With DFT (r2SCAN), we obtain for CuCs2F6 (space group No. 139) a mass density of 4.14 g cm⁻³ and a cohesion energy of 3.39 eV/atom. With DFT (r2SCAN), we obtain for hexagonal disilver oxide (no spin) a formation enthalpy of -0.05 eV/atom. As measured, Ag2O (Pn-3m) has a formation enthalpy of -31.05 kJ/mol (298.15 K). Calculations on TcMn2NiO6 (space group No. 14) with r2SCAN+U yield a max. atomic moment of 3.98 μ_B, a saturation magnetization of 1.02 T, an absolute value of the spin polarization at E_F of 100 % and an energy advantage of parallel spin alignment over the best alternative arrangement of -17 meV per magnetic atom. With r2SCAN+rVV10, we obtain for Tl2RbSbF6 (space group No. 1) a formation enthalpy of -2.38 eV/atom. Calculations on CaCu5-type Co5La (double counting: fixed, kelvin: 600) with PBEsol+DMFT at 600 K with a fixed double counting, paramagnetic yield a DMFT-calculated electronic gap of the paramagnet of 0.0 eV, an effective mass enhancement from dynamical mean-field theory of 2.5, a DMFT-calculated electronic heat capacity coefficient per f.u. of 107.1 mJ/(mol K²), a maximum persistent local magnetic moment along one axis in the paramagnetic state (DMFT) of 0.9 μ_B and a largest unscreened (instantaneous) local moment along one axis within DMFT of 1.63 μ_B. With PBE+D3(BJ), we obtain for WSSe (space group No. 164) (+2.4% uniaxial strain along [1-100]) a total energy per atom referenced to zero strain of 6.667 meV/atom and a uniaxial normal stress (compression negative) of 4.852 GPa. Calculations on MgGe (space group No. 123) with DFT (r2SCAN) yield a solar absorptance of a flat surface of 17 %, a plasmonic figure of merit −ε′/ε″ at 633 nm of 8.12, an optical reflectance for 633 nm light of 69 %, a light transmittance τ_v of a layer of thickness 10 nm under daylight illumination of 57 %, a reflectance contrast between polarisations at 633 nm of 84 points and a second-highest principal plasma energy divided by the highest of 1. Calculations on AlYN2 (space group No. 156) with MACE-MPA-0 (machine-learned potential) yield a lowest zone-centre optic mode frequency (negative when imaginary) of 145.0 cm^-1.